Calculated properties

## sodium copper manganese bromide (Na2CuMnBr6) (P1)
r2SCAN+U+rVV10 results
saturation magnetization: 0.17 T